Nb4VO12 (space group P1); r2SCAN+U; 4d orbital population per Nb atom (occupied states) 2.5; niobium 4d band centre (filled states only, valence band top at zero) -4.64 eV; 3d orbital population per V atom (occupied states) 2.9; vanadium 3d band centre (filled states only, valence band top at zero) -3.38 eV; 2p orbital population per O atom (occupied states) 4.8; oxygen 2p band centre (filled states only, valence band top at zero) -3.40 eV
Li2TlNp3Se6 (space group C2/m); r2SCAN+rVV10; 6s orbital population per Tl atom (occupied states) 1.9; thallium 6s band centre (filled states only, valence band top at zero) -4.60 eV; 6p orbital population per Tl atom (occupied states) 1.1; 6d orbital population per Np atom (occupied states) 1.9; 5f orbital population per Np atom (occupied states) 4.2; neptunium 5f band centre (filled states only, valence band top at zero) -0.80 eV
Ca5In2N4 (space group #64); r2SCAN; 5s orbital population per In atom (occupied states) 1.1; occupied In 5s band centre relative to EF -6.18 eV; 5p orbital population per In atom (occupied states) 1.8; occupied In 5p band centre relative to EF -2.88 eV; 2p orbital population per N atom (occupied states) 4.6; occupied N 2p band centre relative to EF -2.24 eV
Ge2IrLaY (space group #12); r2SCAN; 5d orbital population per La atom (occupied states) 2.1; occupied La 5d band centre relative to EF -2.52 eV; 4f orbital population per La atom (occupied states) 0.2; occupied La 4f band centre relative to EF -1.66 eV; 4d orbital population per Y atom (occupied states) 1.9; occupied Y 4d band centre relative to EF -2.34 eV
ordered Mg2In0.5Ga2.5 (space group #123); r2SCAN; 4p orbital population per Ga atom (occupied states) 2.6; occupied Ga 4p band centre relative to EF -3.17 eV
MnGa2Al6 (space group P-62m); r2SCAN; 3d orbital population per Mn atom (occupied states) 5.9; occupied Mn 3d band centre relative to EF -2.50 eV; 4s orbital population per Ga atom (occupied states) 1.1; occupied Ga 4s band centre relative to EF -6.33 eV; 4p orbital population per Ga atom (occupied states) 2.3; occupied Ga 4p band centre relative to EF -4.20 eV
BeEuGd2O5 (space group #14); r2SCAN; 4f orbital population per Gd atom (occupied states) 7.1; gadolinium 4f band centre (filled states only, valence band top at zero) -5.76 eV; 2p orbital population per O atom (occupied states) 4.9; oxygen 2p band centre (filled states only, valence band top at zero) -5.47 eV
AlNb6Ru2 (space group #12); r2SCAN; 4d orbital population per Nb atom (occupied states) 4.2; occupied Nb 4d band centre relative to EF -2.14 eV; 4d orbital population per Ru atom (occupied states) 7.3; occupied Ru 4d band centre relative to EF -2.70 eV; 3p orbital population per Al atom (occupied states) 2.2; occupied Al 3p band centre relative to EF -2.99 eV
AgBaCu (space group #187); r2SCAN; 5p orbital population per Ba atom (occupied states) 6.0; occupied Ba 5p band centre relative to EF -14.12 eV; 3d orbital population per Cu atom (occupied states) 9.9; occupied Cu 3d band centre relative to EF -2.67 eV; 4d orbital population per Ag atom (occupied states) 9.9; occupied Ag 4d band centre relative to EF -5.19 eV
HfPd9Sn2 (space group #123); r2SCAN; 5d orbital population per Hf atom (occupied states) 2.7; occupied Hf 5d band centre relative to EF -3.33 eV; 4d orbital population per Pd atom (occupied states) 9.3; occupied Pd 4d band centre relative to EF -3.07 eV; 5s orbital population per Sn atom (occupied states) 1.4; occupied Sn 5s band centre relative to EF -7.73 eV
C8H16Cl5NbO2 (space group #2); r2SCAN+rVV10; 2p orbital population per O atom (occupied states) 4.3; oxygen 2p band centre (filled states only, valence band top at zero) -4.06 eV; 3p orbital population per Cl atom (occupied states) 5.4; chlorine 3p band centre (filled states only, valence band top at zero) -1.33 eV
Ru2Si2Zn (space group #127); r2SCAN; 4d orbital population per Ru atom (occupied states) 7.7; occupied Ru 4d band centre relative to EF -3.10 eV; 3d orbital population per Zn atom (occupied states) 10; occupied Zn 3d band centre relative to EF -7.84 eV; 3p orbital population per Si atom (occupied states) 2.8; occupied Si 3p band centre relative to EF -4.75 eV
CaInLa2O (space group #123); r2SCAN+rVV10; 5p orbital population per In atom (occupied states) 2.6; occupied In 5p band centre relative to EF -1.45 eV; 2p orbital population per O atom (occupied states) 4.9; occupied O 2p band centre relative to EF -5.57 eV
BaGaZn (space group #64); r2SCAN; 4p orbital population per Ga atom (occupied states) 3.1; occupied Ga 4p band centre relative to EF -1.65 eV
FeH2Na2O6P2 (space group #62); r2SCAN+U; 3d orbital population per Fe atom (occupied states) 6.2; iron 3d band centre (filled states only, valence band top at zero) -3.25 eV; 1s orbital population per H atom (occupied states) 1.1; hydrogen 1s band centre (filled states only, valence band top at zero) -5.77 eV; 3p orbital population per P atom (occupied states) 1.5; phosphorus 3p band centre (filled states only, valence band top at zero) -7.05 eV
BiCrO3 (space group #161); r2SCAN+U; 2p orbital population per O atom (occupied states) 5.0; oxygen 2p band centre (filled states only, valence band top at zero) -3.38 eV
As2Cs2GaLi (space group #72); r2SCAN+rVV10; 5p orbital population per Cs atom (occupied states) 5.9; cesium 5p band centre (filled states only, valence band top at zero) -9.55 eV; 4s orbital population per Ga atom (occupied states) 1.1; gallium 4s band centre (filled states only, valence band top at zero) -6.34 eV; 4p orbital population per Ga atom (occupied states) 1.9; 4s orbital population per As atom (occupied states) 1.6
RbPu2F8 (space group C2/m); r2SCAN+U; 4p orbital population per Rb atom (occupied states) 6.0; occupied Rb 4p band centre relative to EF -10.01 eV; 6d orbital population per Pu atom (occupied states) 1.0; occupied Pu 6d band centre relative to EF -6.12 eV; 5f orbital population per Pu atom (occupied states) 4.8; occupied Pu 5f band centre relative to EF -2.27 eV
Ag9Al2Sr (space group #141); r2SCAN; 4d orbital population per Ag atom (occupied states) 9.8; occupied Ag 4d band centre relative to EF -5.11 eV; 3p orbital population per Al atom (occupied states) 2.7; occupied Al 3p band centre relative to EF -3.22 eV
AgInLa (space group #187); r2SCAN; 5d orbital population per La atom (occupied states) 2.1; occupied La 5d band centre relative to EF -2.05 eV; 4f orbital population per La atom (occupied states) 0.1; occupied La 4f band centre relative to EF -1.27 eV; 4d orbital population per Ag atom (occupied states) 9.7; occupied Ag 4d band centre relative to EF -5.02 eV
Ca2Zn3InGa4 (space group P-4m2); r2SCAN; 3d orbital population per Zn atom (occupied states) 9.9; occupied Zn 3d band centre relative to EF -7.59 eV; 5s orbital population per In atom (occupied states) 1.0; occupied In 5s band centre relative to EF -6.47 eV; 5p orbital population per In atom (occupied states) 2.5; occupied In 5p band centre relative to EF -3.83 eV
Na2LiBiCl6 (space group R3); r2SCAN+rVV10; 6s orbital population per Bi atom (occupied states) 2.0; bismuth 6s band centre (filled states only, valence band top at zero) -8.65 eV; 6p orbital population per Bi atom (occupied states) 1.8; 3p orbital population per Cl atom (occupied states) 5.6; chlorine 3p band centre (filled states only, valence band top at zero) -1.52 eV
GaGe2La6 (space group #71); r2SCAN; 4p orbital population per Ga atom (occupied states) 2.2; occupied Ga 4p band centre relative to EF -1.22 eV; 4s orbital population per Ge atom (occupied states) 1.3; occupied Ge 4s band centre relative to EF -8.09 eV; 4p orbital population per Ge atom (occupied states) 2.8; occupied Ge 4p band centre relative to EF -2.06 eV
La2Sc3Sn4 (space group #14); r2SCAN; 5s orbital population per Sn atom (occupied states) 1.4; occupied Sn 5s band centre relative to EF -7.31 eV; 5p orbital population per Sn atom (occupied states) 3.1; occupied Sn 5p band centre relative to EF -2.02 eV
CuMoZr2 (space group #225); r2SCAN; 4d orbital population per Zr atom (occupied states) 3.1; occupied Zr 4d band centre relative to EF -2.00 eV; 4d orbital population per Mo atom (occupied states) 5.6; occupied Mo 4d band centre relative to EF -1.54 eV; 3d orbital population per Cu atom (occupied states) 9.6; occupied Cu 3d band centre relative to EF -3.44 eV
AcCe2K3Se6 (space group #12); r2SCAN+rVV10; 5f orbital population per Ac atom (occupied states) 0.4; actinium 5f band centre (filled states only, valence band top at zero) -2.29 eV; 4p orbital population per Se atom (occupied states) 4.8; selenium 4p band centre (filled states only, valence band top at zero) -2.53 eV
ordered RhTeI0.5Br0.5 (space group #8); r2SCAN+rVV10; 5p orbital population per I atom (occupied states) 5.1; iodine 5p band centre (filled states only, valence band top at zero) -3.42 eV; 4p orbital population per Br atom (occupied states) 5.4; bromine 4p band centre (filled states only, valence band top at zero) -3.71 eV
Al4Gd4O11 (space group #6); r2SCAN; 2p orbital population per O atom (occupied states) 5.0; oxygen 2p band centre (filled states only, valence band top at zero) -5.69 eV
Al3CoSc3Sn2 (space group #189); r2SCAN; 5s orbital population per Sn atom (occupied states) 1.3; occupied Sn 5s band centre relative to EF -8.29 eV; 5p orbital population per Sn atom (occupied states) 3.2; occupied Sn 5p band centre relative to EF -3.10 eV
Ti2RhCu (space group P4/mmm); r2SCAN; 3d orbital population per Ti atom (occupied states) 2.9; occupied Ti 3d band centre relative to EF -2.06 eV; 4d orbital population per Rh atom (occupied states) 8.3; occupied Rh 4d band centre relative to EF -3.44 eV; 3d orbital population per Cu atom (occupied states) 9.6; occupied Cu 3d band centre relative to EF -3.44 eV
Br5CaInTl2 (space group #36); r2SCAN+rVV10; 6s orbital population per Tl atom (occupied states) 1.9; thallium 6s band centre (filled states only, valence band top at zero) -4.17 eV; 6p orbital population per Tl atom (occupied states) 0.8; 5s orbital population per In atom (occupied states) 1.9; indium 5s band centre (filled states only, valence band top at zero) -2.46 eV; 5p orbital population per In atom (occupied states) 0.9
Au4Ba2Si3Zn (space group #115); r2SCAN; 5p orbital population per Ba atom (occupied states) 6.0; occupied Ba 5p band centre relative to EF -13.34 eV; 5d orbital population per Au atom (occupied states) 9.6; occupied Au 5d band centre relative to EF -5.17 eV; 3d orbital population per Zn atom (occupied states) 10; occupied Zn 3d band centre relative to EF -7.80 eV